Task: estimate the r2SCAN+rVV10 result for CaF2(110)/MgTiO3(01-12).
Answer: work of separation 1.02 J/m², shortest distance across 1.99 Å and interface dipole -1.11 eV

Task: estimate the r2SCAN+rVV10 result for R-3m Sr3V2O8(01-12) on P63mc InN(10-10).
Answer: work of separation 1.50 J/m², shortest distance across 2.17 Å and interface dipole -1.55 eV